crystal; space group; method; real part ε1 of the complex permittivity for 633 nm light; imaginary part of the dielectric constant at a wavelength of 633 nm
Sn2Pt2Mg3; P6_3/mmc, hexagonal; r²SCAN; -5.1; 18